Calculated properties

According to DFT-r2SCAN, orthorhombic Pd4Sr2Zn5 (space group Fmmm, No. 69) has a plasma frequency of 3.79 eV, a rms Fermi velocity of 5.93 ×10⁵ m/s, a resistivity times mean free path of 22.0 ×10⁻¹⁶ Ω m², a lowest plasma frequency of 2.70 eV, a highest plasma frequency of 5.20 eV and a resistivity times mean free path along best axis of 13.1 ×10⁻¹⁶ Ω m².
At the DFT-r2SCAN level, orthorhombic GdPdSn (space group Pnma, No. 62) shows a plasma frequency of 2.72 eV, a rms Fermi velocity of 3.59 ×10⁵ m/s, a resistivity times mean free path of 26.0 ×10⁻¹⁶ Ω m², a lowest plasma frequency of 2.63 eV, a highest plasma frequency of 2.79 eV and a resistivity times mean free path along best axis of 23.0 ×10⁻¹⁶ Ω m².
According to DFT-r2SCAN, CsCl-type MnRh has a plasma frequency of 3.83 eV, a rms Fermi velocity of 3.03 ×10⁵ m/s and a resistivity times mean free path of 11.4 ×10⁻¹⁶ Ω m².
At the DFT-r2SCAN level, cubic Ru7Sc4Si6 (space group Im-3m, No. 229) shows a plasma frequency of 2.19 eV, a rms Fermi velocity of 2.28 ×10⁵ m/s and a resistivity times mean free path of 26.2 ×10⁻¹⁶ Ω m².
At the DFT-r2SCAN level, Ti2Ge3Si (space group Pmma) shows a plasma frequency of 2.96 eV, a rms Fermi velocity of 4.61 ×10⁵ m/s, a resistivity times mean free path of 27.1 ×10⁻¹⁶ Ω m², a lowest plasma frequency of 1.88 eV, a highest plasma frequency of 3.46 eV and a resistivity times mean free path along best axis of 20.3 ×10⁻¹⁶ Ω m².
According to DFT-r2SCAN, trigonal Cu8In3Zr (space group P3m1, No. 156) has a plasma frequency of 3.44 eV, a rms Fermi velocity of 4.62 ×10⁵ m/s, a resistivity times mean free path of 20.7 ×10⁻¹⁶ Ω m², a lowest plasma frequency of 3.10 eV, a highest plasma frequency of 4.02 eV and a resistivity times mean free path along best axis of 16.8 ×10⁻¹⁶ Ω m².
According to DFT-r2SCAN, Ti6CoGe2 (space group P-62m) has a plasma frequency of 2.32 eV, a rms Fermi velocity of 2.16 ×10⁵ m/s, a resistivity times mean free path of 22.5 ×10⁻¹⁶ Ω m², a lowest plasma frequency of 1.69 eV, a highest plasma frequency of 3.24 eV and a resistivity times mean free path along best axis of 13.2 ×10⁻¹⁶ Ω m².
According to DFT-r2SCAN, cubic Al16Ca6Ir7 (space group Fm-3m, No. 225) has a plasma frequency of 2.17 eV, a rms Fermi velocity of 3.71 ×10⁵ m/s and a resistivity times mean free path of 42.3 ×10⁻¹⁶ Ω m².
At the r2SCAN+rVV10 level, LaSc4Te6 (space group Cmcm) shows a plasma frequency of 2.45 eV, a rms Fermi velocity of 3.60 ×10⁵ m/s, a resistivity times mean free path of 31.2 ×10⁻¹⁶ Ω m², a lowest plasma frequency of 0.87 eV, a highest plasma frequency of 2.95 eV and a resistivity times mean free path along best axis of 21.9 ×10⁻¹⁶ Ω m².
At the DFT-r2SCAN level, monoclinic AgLa8Sn2 (space group C2/m, No. 12) shows a plasma frequency of 1.91 eV, a rms Fermi velocity of 2.08 ×10⁵ m/s, a resistivity times mean free path of 30.8 ×10⁻¹⁶ Ω m², a lowest plasma frequency of 1.46 eV, a highest plasma frequency of 2.14 eV and a resistivity times mean free path along best axis of 25.7 ×10⁻¹⁶ Ω m².
At the r2SCAN+rVV10 level, monoclinic AgBr6Ir (space group C2/m, No. 12) shows a plasma frequency of 1.31 eV, a rms Fermi velocity of 2.05 ×10⁵ m/s, a resistivity times mean free path of 70.6 ×10⁻¹⁶ Ω m², a lowest plasma frequency of 0.52 eV, a highest plasma frequency of 1.82 eV and a resistivity times mean free path along best axis of 41.9 ×10⁻¹⁶ Ω m².
At the r2SCAN+rVV10 level, monoclinic K2STe2Tl2 (space group C2/m, No. 12) shows a plasma frequency of 0.90 eV, a rms Fermi velocity of 4.21 ×10⁵ m/s, a resistivity times mean free path of 293 ×10⁻¹⁶ Ω m², a lowest plasma frequency of 0.26 eV, a highest plasma frequency of 1.45 eV and a resistivity times mean free path along best axis of 120 ×10⁻¹⁶ Ω m².
At the r2SCAN+rVV10 level, orthorhombic BiInMg (space group Pnma, No. 62) shows a plasma frequency of 3.32 eV, a rms Fermi velocity of 7.80 ×10⁵ m/s, a resistivity times mean free path of 37.5 ×10⁻¹⁶ Ω m², a lowest plasma frequency of 2.96 eV, a highest plasma frequency of 3.63 eV and a resistivity times mean free path along best axis of 32.0 ×10⁻¹⁶ Ω m².
At the r2SCAN+rVV10 level, CuAuTe (space group C2/m) shows a plasma frequency of 3.04 eV, a rms Fermi velocity of 6.57 ×10⁵ m/s, a resistivity times mean free path of 36.1 ×10⁻¹⁶ Ω m², a lowest plasma frequency of 2.03 eV, a highest plasma frequency of 4.11 eV and a resistivity times mean free path along best axis of 21.1 ×10⁻¹⁶ Ω m².
At the DFT-r2SCAN level, hexagonal Ag2LaSn (space group P6_3/mmc, No. 194) shows a plasma frequency of 3.70 eV, a rms Fermi velocity of 3.74 ×10⁵ m/s, a resistivity times mean free path of 16.0 ×10⁻¹⁶ Ω m², a lowest plasma frequency of 3.21 eV, a highest plasma frequency of 3.92 eV and a resistivity times mean free path along best axis of 15.0 ×10⁻¹⁶ Ω m².
At the DFT-r2SCAN level, rhombohedral BaCa2Si2Zn2 (space group R-3m, No. 166) shows a plasma frequency of 2.82 eV, a rms Fermi velocity of 4.48 ×10⁵ m/s, a resistivity times mean free path of 28.6 ×10⁻¹⁶ Ω m², a lowest plasma frequency of 1.32 eV, a highest plasma frequency of 3.32 eV and a resistivity times mean free path along best axis of 21.0 ×10⁻¹⁶ Ω m².
According to DFT-r2SCAN, monoclinic GaLaNi3Pd (space group P2/m, No. 10) has a plasma frequency of 3.45 eV, a rms Fermi velocity of 4.29 ×10⁵ m/s, a resistivity times mean free path of 19.2 ×10⁻¹⁶ Ω m², a lowest plasma frequency of 2.66 eV, a highest plasma frequency of 4.10 eV and a resistivity times mean free path along best axis of 14.6 ×10⁻¹⁶ Ω m².
According to DFT-r2SCAN, tetragonal Ru4Sc3V (space group P4/mmm, No. 123) has a plasma frequency of 5.37 eV, a rms Fermi velocity of 6.62 ×10⁵ m/s, a resistivity times mean free path of 12.0 ×10⁻¹⁶ Ω m², a lowest plasma frequency of 3.99 eV, a highest plasma frequency of 5.95 eV and a resistivity times mean free path along best axis of 9.71 ×10⁻¹⁶ Ω m².
According to DFT-r2SCAN, Mn3Fe (space group Amm2) has a plasma frequency of 2.90 eV, a rms Fermi velocity of 2.09 ×10⁵ m/s, a resistivity times mean free path of 13.3 ×10⁻¹⁶ Ω m², a lowest plasma frequency of 2.43 eV, a highest plasma frequency of 3.28 eV and a resistivity times mean free path along best axis of 10.6 ×10⁻¹⁶ Ω m².
At the DFT-r2SCAN level, orthorhombic Ga6Hf3V2 (space group Pmmn, No. 59) shows a plasma frequency of 2.51 eV, a rms Fermi velocity of 3.19 ×10⁵ m/s, a resistivity times mean free path of 26.6 ×10⁻¹⁶ Ω m², a lowest plasma frequency of 1.68 eV, a highest plasma frequency of 3.33 eV and a resistivity times mean free path along best axis of 16.5 ×10⁻¹⁶ Ω m².
At the r2SCAN+rVV10 level, Y4AgTe3 (space group Cmmm) shows a plasma frequency of 2.84 eV, a rms Fermi velocity of 3.54 ×10⁵ m/s, a resistivity times mean free path of 24.8 ×10⁻¹⁶ Ω m², a lowest plasma frequency of 2.57 eV, a highest plasma frequency of 3.07 eV and a resistivity times mean free path along best axis of 22.2 ×10⁻¹⁶ Ω m².
At the DFT-r2SCAN level, triclinic BiO4Pd2 (space group P-1, No. 2) shows a plasma frequency of 1.17 eV, a rms Fermi velocity of 1.57 ×10⁵ m/s, a resistivity times mean free path of 61.8 ×10⁻¹⁶ Ω m², a lowest plasma frequency of 0.48 eV, a highest plasma frequency of 1.65 eV and a resistivity times mean free path along best axis of 32.8 ×10⁻¹⁶ Ω m².
According to DFT-r2SCAN, orthorhombic CoZn2Zr (space group Cmcm, No. 63) has a plasma frequency of 2.90 eV, a rms Fermi velocity of 2.56 ×10⁵ m/s, a resistivity times mean free path of 16.9 ×10⁻¹⁶ Ω m², a lowest plasma frequency of 2.43 eV, a highest plasma frequency of 3.55 eV and a resistivity times mean free path along best axis of 12.9 ×10⁻¹⁶ Ω m².
At the r2SCAN+rVV10 level, monoclinic CaNSr (space group C2/m, No. 12) shows a plasma frequency of 2.66 eV, a rms Fermi velocity of 5.07 ×10⁵ m/s, a resistivity times mean free path of 35.4 ×10⁻¹⁶ Ω m², a lowest plasma frequency of 0.90 eV, a highest plasma frequency of 3.24 eV and a resistivity times mean free path along best axis of 23.5 ×10⁻¹⁶ Ω m².